Simulation summary

[HSE] tetragonal ZrO2, Ru incorporated on the Zr sublattice (RuZr) (remark: further charges may be stable): transition level ε(4+/2+) measured from the VBM = 1.07 eV, transition level ε(4+/2+) measured down from the CBM = 4.65 eV, transition level ε(2+/1+) measured from the VBM = 1.20 eV, transition level ε(2+/1+) measured down from the CBM = 4.51 eV, transition level ε(1+/0) measured from the VBM = 2.39 eV, donor ionization energy (1+/0) = 3.33 eV